We ran r2SCAN+rVV10 with HSE06 band edges on an OsSi(100) [P2$_1$3]/HgCdTe$_2$(001) [P-4m2] [zincblende (100)] junction and found that its conduction band discontinuity ΔE$_c$ (positive if higher in OsSi) is 0.707 eV.